Computed values

Cs2YbIBrCl2 (I4mm) | r2SCAN+rVV10 | formation enthalpy -2.28 eV/atom
amorphous SiO2-La2O3-B2O3 (15 mol% La2O3 and 10 mol% B2O3, balance SiO2) | r2SCAN+rVV10 (remark: a learned potential made the glass) | ⟨Z*⟩ of B 2.23 e | ⟨Z*⟩ of La 3.91 e | ⟨Z*⟩ of O -1.80 e | ⟨Z*⟩ of Si 3.25 e